Ca4N2Se [Cmcm] by PET-OMat-S (machine-learned potential) => cell volume (Z = 4) 562.1 Å³, volume per atom 20.07 Å³